[bond-order (force field)] Cd2SeTe (R3m): cell volume (hexagonal axes) = 367.9 Å³, number of atoms in the cell = 12
[PET-OMat-S (machine-learned potential)] SrSiP2 (I-42d): unit cell volume (Z = 4) = 371.0 Å³
[r2SCAN meta-GGA] LiAlO2 (lithium aluminate) (P6_3mc): unit cell volume = 64.64 Å³, number of formula units Z = 2
[r2SCAN meta-GGA] TaCuSn2 (P4/nmm): unit cell volume (Z = 2) = 148.4 Å³
[MACE-MPA-0 (machine-learned potential)] YNi7Al4 (Pm): conventional cell volume = 159.9 Å³, number of atoms in the cell = 12
[HSEsol] Ta3Mo5 (C2): volume of the conventional unit cell = 255.0 Å³, number of atoms in the cell = 16
[r2SCAN meta-GGA] Ag7V8O24 (C2): cell volume = 1143 Å³, number of formula units Z = 2, volume per atom = 14.65 Å³
[r2SCAN meta-GGA] CaCu2SiSeS3 (Cm): unit-cell volume = 325.8 Å³, number of atoms in the cell = 16
[r2SCAN+rVV10] K3PaPu2Se6 (C2/m): unit cell volume (24 atoms) = 722.6 Å³, volume per atom = 30.11 Å³
[DFT (PBEsol)] Ca2LaPt2PdCd3 (Amm2): unit-cell volume (18 atoms) = 396.4 Å³
[SevenNet-l3i5 (machine-learned potential)] Ru2RhNi2Pt5 (R-3m): unit cell volume (hexagonal axes) = 434.7 Å³, number of formula units Z = 3
[r2SCAN meta-GGA] NpSeS (Cmcm): unit cell volume = 289.0 Å³, number of atoms in the cell = 12, volume per atom = 24.08 Å³
[r2SCAN+U+rVV10] Na7Fe9O18 (P-1): unit-cell volume = 375.0 Å³, number of formula units Z = 1
[r2SCAN+D3(BJ)] ScBiSb2Se6 (Cm): cell volume V (20 atoms) = 540.7 Å³, volume per atom = 27.03 Å³
[r2SCAN meta-GGA] Cu3SnTe4 (I-42m): volume of the unit cell = 441.5 Å³, number of atoms in the cell = 16, volume per atom = 27.59 Å³
[MACE-MPA-0 (machine-learned potential)] Ga4Si3GeO14 (R-3m): conventional cell volume (hexagonal axes) = 614.5 Å³, number of formula units Z = 3
[EAM (force field)] Au4Ag3 (I4/mmm): unit cell volume (14 atoms) = 236.9 Å³
[MACE-MPA-0 (machine-learned potential)] TiSi5C6 (P3m1): cell volume V = 132.3 Å³, number of atoms in the cell = 12, volume per atom = 11.03 Å³
[optB88-vdW] TiNi2Si (Fm-3m): cell volume V = 194.5 Å³, number of atoms in the cell = 16, volume per atom = 12.16 Å³
[r2SCAN meta-GGA] Mg4Ga2N (I4_1/amd): unit-cell volume (28 atoms) = 451.4 Å³
[PET-OMat-S (machine-learned potential)] PtVSi (F-43m): unit cell volume = 190.6 Å³, number of formula units Z = 4
[r2SCAN+rVV10] Rb4PdC16Cl6 (Pm): conventional cell volume = 985.0 Å³, number of formula units Z = 2, volume per atom = 18.24 Å³
[r2SCAN meta-GGA] Sc6Pd2GaSn3 (I4mm): unit-cell volume = 492.4 Å³, number of formula units Z = 2
[HSE06 hybrid DFT] Cd2SSe (I-42d): unit cell volume = 435.4 Å³, number of formula units Z = 4
[PET-OMat-S (machine-learned potential)] IrNi3Ge2Si2 (Pm): unit-cell volume (Z = 1) = 108.6 Å³
[r2SCAN+rVV10] Rb2AuBi (Cmcm): unit cell volume (16 atoms) = 610.6 Å³
[DFT (PBEsol)] Hf3ZrGa2C2 (P3m1): volume of the unit cell (8 atoms) = 128.7 Å³, volume per atom = 16.09 Å³
[DFT (PBEsol)] RbMgAgTe2 (I-4m2): cell volume = 307.6 Å³, number of atoms in the cell = 10
[r2SCAN+U] ErVO3 (Pnma): unit cell volume (20 atoms) = 219.6 Å³
[HISS+SOC] Cu2ZnGeS3Te (Cm): unit cell volume (16 atoms) = 328.7 Å³
[DFT (PBEsol)] Sn2SiGeO8 (Immm): volume of the conventional unit cell = 248.3 Å³, number of formula units Z = 2
[r2SCAN0] Cd2SiO4 (cadmium orthosilicate) (Fddd): volume of the unit cell = 689.4 Å³, number of atoms in the cell = 56, volume per atom = 12.31 Å³